formula & space group & method & calculated E_gap [eV] \\
\hline
tetragonal TaRu₂Al₅ & I4/mmm, #139 & HISS & 0.00 \\